Simulation summary

r2SCAN+U and HSE06 predicts that AlInMnF₆ in P312 has a maximum squared thickness-shear coupling factor of 14.3 %, a highest transverse thin-film piezoelectric coefficient e31,f of 0.69 C m⁻² and a maximum harvesting FOM (e31,f)²/(ε_0ε_r) of 5.8 GPa.
r2SCAN+U and HSE06 predicts that VHfSi₂O₇ in C2 has a maximum squared thickness-shear coupling factor of 0.7 %, a highest transverse thin-film piezoelectric coefficient e31,f of 0.35 C m⁻² and a maximum harvesting FOM (e31,f)²/(ε_0ε_r) of 1.7 GPa.